First-principles data

Crystal  Symmetry  Functional  Remark  Mixing energy relative to Pt and Au in the Fm-3m structure [meV/atom]
Pt3Au  Pm-3m, no. 221  GGA-PBE  doubtful  60.31